formula & method & remark & result \\
\hline
R-3m PdCoO2(01-12) on Cmcm Sr2Ta2O7(010) & r2SCAN+rVV10 & this method failed a lab check: work of separation & ideal work of separation 0.79 J/m² \\
rhombohedral Sb$_2$Te$_3$(0001)/monoclinic Ba$_2$Bi$_2$O$_5$(10-1) interface & r2SCAN+rVV10 & - & ideal work of separation 0.294 J/m²; minimum distance across the interface d$_{min}$ 3.07 angstrom; interfacial dipole 0.578 eV \\
cubic PdCu$_3$(100)/cubic PbS(100) interface & r2SCAN+rVV10 & this method failed a lab check: work of separation & ideal work of separation 1.49 J/m² \\
P-31m Li2ZrF6(10-10) on Pca21 HfO2(110) & r2SCAN+rVV10 & - & ideal work of separation 1.20 J/m²; minimum distance across the interface d$_{min}$ 1.86 angstrom; interfacial dipole -0.573 eV \\
orthorhombic ZrGeTe$_4$(010)/tetragonal AlInP$_2$(100) [zincblende (110)] interface, coincidence cell 3 & r2SCAN+rVV10 & - & ideal work of separation 0.185 J/m²; minimum distance across the interface d$_{min}$ 2.57 angstrom; interfacial dipole -0.0140 eV \\
tetragonal MoB(001)/cubic NdTe(100) interface & r2SCAN+rVV10 & - & ideal work of separation 1.97 J/m²; minimum distance across the interface d$_{min}$ 2.79 angstrom; work function difference (MoB minus NdTe) 1.57 eV \\
C2/m Ta2Te3(20-1) on P63mc CdBr2(0001) [4H polytype] & r2SCAN+rVV10 & this method failed a lab check: work of separation & ideal work of separation 0.214 J/m² \\
cubic MgAl$_2$O$_4$(110)/cubic SrTiO$_3$(110) interface & r2SCAN+rVV10 & - & ideal work of separation 2.73 J/m²; minimum distance across the interface d$_{min}$ 1.83 angstrom; interfacial dipole 0.508 eV \\
ZrN(001) with a Cd(0001) overlayer & r2SCAN+rVV10 & - & ideal work of separation 1.31 J/m²; W$_{ad}$ (capped at 2γ_metal) 0.92 J/m²; wetting angle 0 ° \\
tetragonal MgGeAs$_2$(110)/cubic GaAs(110) interface & r2SCAN+rVV10 & - & work of separation W$_{sep}$ 1.57 J/m²; closest atomic contact across the interface 2.41 angstrom; interfacial dipole -0.24 eV \\
Fm-3m Al(100) on P42/nmc HgI2(001), fit 2 & r2SCAN+rVV10 & this method failed a lab check: work of separation & ideal work of separation 0.287 J/m² \\
P4/nmm Ta2Se(001) on Fdd2 Ag2O3(010) & r2SCAN+rVV10 & this method failed a lab check: work of separation & ideal work of separation 2.01 J/m² \\